First-principles data

| compound | space group | system | theory | remark | result |
|---|---|---|---|---|---|
| Ba$_{2}$OP$_{2}$Sr$_{2}$ | I4/mmm | - | PBEsol | - | lowest optical-branch frequency at the BZ center (negative for an imaginary mode) 49.06 1/cm |
| MoW$_{2}$ | C2/m | - | r2SCAN | - | electronic DOS in a window of about ±0.4 eV centered on the Fermi energy 0.458 states/eV per atom |
| Co$_{9}$Ti$_{2}$Zr | R$\bar{3}$m | - | r2SCAN | - | principal component of the electric field gradient at the zirconium site 7.72 ×10²¹ V/m²; Zr quadrupolar asymmetry parameter η$_{Q}$ 0.00; Zr quadrupolar coupling constant C$_{Q}$ (absolute value) 32.9 MHz; highest Zr NQR frequency 9.86 MHz; principal component of the electric field gradient at the titanium site 1.39 ×10²¹ V/m²; Ti quadrupolar asymmetry parameter η$_{Q}$ 0.00 |
| Hf$_{0.733}$Zn$_{0.267}$Rh | Pm$\bar{3}$m | statistically disordered mixed crystal | r2SCAN | The cell didn't keep the structure that is given, since it was strained by 7%, so its values are those of a distorted form | ΔH$_{f}$ -0.86 eV per atom |